DFT results

We ran Stillinger-Weber (force field) on CdHg3S4 (space group R3m) and found that its volume of the unit cell (hexagonal axes) is 601.4 Å³ and its number of formula units Z is 3.
When Ga4P (space group P-43m) is calculated with LDA, the unit cell volume is 96.46 Å³ and the number of atoms in the cell is 5.
When Li2Ga (space group P-62m) is calculated with PET-OMat-S (machine-learned potential), the volume of the unit cell (Z = 3) is 144.8 Å³ and the volume per atom is 16.09 Å³.
We ran MACE-MPA-0 (machine-learned potential) on MgIn2GeO6 (space group P-6m2) and found that its cell volume V (10 atoms) is 123.2 Å³.